DFT results

| Crystal | Method | Remark | Calculated bandgap without tail states [eV] |
|---|---|---|---|
| non-crystalline Ge13As38Te49 (at.%) | HSE06 | a learned potential made the glass | 1.401 |
| non-crystalline Ga14As7Te79 (at.%) | HSE06 | a learned potential made the glass | 1.245 |
| non-crystalline Ge35Si16Te14.7Se34.3 (at.%) | r2SCAN+D3 | a learned potential made the glass | 1.286 |
| amorphous Ge26As20Se54 | HSE06 | a learned potential made the glass | 2.022 |
| non-crystalline Ge40Se42S18 (at.%) | HSE06 | a learned potential made the glass | 2.25 |
| non-crystalline Ge36Sb18Te20.7Se25.3 (at.%) | HSE06 | a learned potential made the glass | 1.421 |
| non-crystalline Ge35S65 (at.%) | HSE06 | a learned potential made the glass | 2.904 |